## CuAlSSe (Cc)
rSCAN results
mean electron effective mass: 0.19 m_e

## orthorhombic Dy₄GaSbS₉ (#41)
r2SCAN meta-GGA results
mean electron effective mass: 2.90 m_e

## orthorhombic Ag₅VS₄Br₂ (#38)
r2SCAN meta-GGA results
mean electron effective mass: 0.55 m_e

## rhombohedral NaCd₂Zn₂As₃ (#166)
r2SCAN meta-GGA results
mean electron effective mass: 0.05 m_e

## Mn2Ti3S8 (C2/m)
r2SCAN meta-GGA results
mean electron effective mass: 0.88 m_e

## orthorhombic Rb₂PdBr₂Cl₂ (#25)
r²SCAN+rVV10 results
mean electron effective mass: 1.00 m_e

## monoclinic NaLiPb₂S₃ (#8)
WC results
mean electron effective mass: 0.41 m_e

## trigonal Ba₃P₆O₆N₈ (#147)
r2SCAN meta-GGA results
mean electron effective mass: 1.30 m_e

## Na2ZnSn2S6 (Fdd2)
r²SCAN+rVV10 results
mean electron effective mass: 0.32 m_e

## triclinic C₁₉H₁₃ClN₂O₂ (#2)
r²SCAN+rVV10 results
mean electron effective mass: 13.00 m_e

## Ba2YTaO6 (C2/m)
r2SCAN meta-GGA results
mean electron effective mass: 0.72 m_e

## orthorhombic GaSBr (#31)
TASK results
mean electron effective mass: 0.52 m_e